| Formula | Space group | System | Functional | Remark | Result |
|---|---|---|---|---|---|
| Er2SiO4S | Cmce | - | r²SCAN shifted to the HSE06 gap | 4f levels left out | onset of direct absorption at 1 per μm 4.25 eV; calculated onset above band gap 0.41 eV; onset of direct absorption at 10 per μm 4.84 eV; direct absorption at 589 nm 0.00 per μm; efficiency of an ideal solar cell 0.5 μm thick by direct absorption 0.0 % |
| Rb2NaPuBr6 | P2_1/c | - | r²SCAN+U | - | energy above hull 10 meV/atom; density 4.24 g/cm³ |
| AuCu2Sn | I-4m2 | - | HISS+SOC | doubtful | mean Fermi velocity 11.19 10⁵ m/s |
| P42/nmc ZrO2(100) on P21 Te2O5(001) | - | - | r²SCAN+rVV10 | - | work of separation 0.951 J/m²; shortest distance across 2.10 Å; interface dipole -0.194 eV |
| Na2RuO3 | C2/c | (010) surface, ending in half a plane of Na2Ru2 over 2 O | DFT-r2SCAN | - | outer atoms move out from slab middle (Ru) -0.34 Å; outer atoms move out from slab middle (Na) 0.06 Å |
| amorphous Zr0.56Y0.44O1.78 | - | - | r²SCAN+rVV10 | a learned potential made the glass | density 5.406 g/cm³; Young's modulus 133 GPa; mean coordination of the cations 6.57; mean bond length 2.213 Å; formation energy -3.75 eV/atom |
| Cs2PbCl6 | Fm-3m | - | DFT-HSE06 | - | calculated least direct gap 2.43 eV |
| CaIrNiP2 | I-4m2 | (1 0 0) slab, 3.9 Å film | DFT (LDA) | - | work function 4.10 eV |